Computed values

Compound, Space group, Functional, Result
BiF2SbSr2Zn2, P4mm, r2SCAN+rVV10+SOC, unit cell volume (Z = 1) 174.8 Å³; volume per atom 21.86 Å³
Cu2HIO, Pnma, DFT (PBEsol), volume of the conventional unit cell 343.2 Å³; number of formula units Z 4
Ga6Li3Zn, R-3m, DFT (r2SCAN), cell volume V (hexagonal axes) 1040 Å³; number of formula units Z 6; volume per atom 17.33 Å³
KHgInBr6, P312, PET-OMat-S+D3(BJ) (machine-learned potential), cell volume V 306.9 Å³; number of atoms in the cell 9
Co8Ti3W, R3m, EAM (force field), unit cell volume (hexagonal axes) 468.7 Å³; number of atoms in the cell 36
Ca5Ir3O12, P-62m, DFT (r2SCAN), conventional cell volume (20 atoms) 242.9 Å³; volume per atom 12.15 Å³
Ag2HfMgSe4, P-3m1, DFT (PBEsol), unit-cell volume 192.7 Å³; number of atoms in the cell 8; volume per atom 24.09 Å³
CSi, P3m1, DFT (PBEsol), conventional cell volume (6 atoms) 64.52 Å³
Cd4Ge3Mg2, Immm, r2SCAN+rVV10, unit cell volume 399.2 Å³; number of atoms in the cell 18
As2In4NSb, Cm, DFT (PBEsol), unit cell volume (16 atoms) 418.7 Å³
BaAl2Si2O8, P21/c, DFT (r2SCAN), volume of the conventional unit cell 748.8 Å³; number of atoms in the cell 52; volume per atom 14.40 Å³
ReS4W, P-6m2, rev-vdW-DF2, cell volume (Z = 1) 106.5 Å³
O4TaTi, P2_1/c, MACE-MPA-0 (machine-learned potential), volume of the unit cell 138.0 Å³; number of formula units Z 2
Ga2AlP2Bi, I-4m2, DFT (r2SCAN), unit cell volume (Z = 2) 284.3 Å³
ordered PtGe0.25Si0.75, Pm, DFT (PBEsol), volume of the unit cell 121.7 Å³; number of atoms in the cell 8
Cu10InSnZn8, I4/mmm, hybrid DFT (HSE06), volume of the unit cell 557.6 Å³; number of formula units Z 2